Formula  Symmetry  Method  Result
SnPb$_3$Se$_2$Te$_2$  C2/m  r²SCAN  conventional cell volume (Z = 2) 503.3 Å³
Co$_5$Al$_3$  Cmmm  GGA-PBEsol  cell volume 177.3 Å³; number of atoms in the cell 16
Sc4GaN5  C2/m  GGA-PBEsol  conventional cell volume 216.7 Å³; number of formula units Z 2
NaSrMnH$_6$  F$\bar{4}$3m  r²SCAN  unit cell volume 405.4 Å³; number of atoms in the cell 36
In$_3$B$_2$P$_5$  R$\bar{3}$m  r²SCAN  unit-cell volume (hexagonal axes) 591.0 Å³; number of atoms in the cell 30
Cu$_2$AlGaI$_8$  C2  BEEF-vdW  unit cell volume 986.0 Å³; number of formula units Z 2; volume per atom 41.08 Å³
SrAlInGe$_2$O$_8$  P3  MACE-MPA-0 (machine-learned potential)  volume of the conventional unit cell 211.9 Å³; number of atoms in the cell 13
K$_3$NaTe$_2$O$_6$  P$\bar{3}$  GGA-PBEsol  conventional cell volume 216.2 Å³; number of formula units Z 1
ZrWTe$_4$  P2/m  optB88-vdW  cell volume (6 atoms) 174.3 Å³; volume per atom 29.05 Å³
Y$_3$Cu$_3$Ga$_8$  Immm  r²SCAN  volume of the conventional unit cell 485.0 Å³; number of atoms in the cell 28
Cr$_2$F$_7$  C2/c  r2SCAN+U  cell volume 481.0 Å³; number of atoms in the cell 36
TaMoTe$_2$Se$_2$  P$\bar{6}$m2  r2SCAN+rVV10  volume of the conventional unit cell 143.8 Å³; number of atoms in the cell 6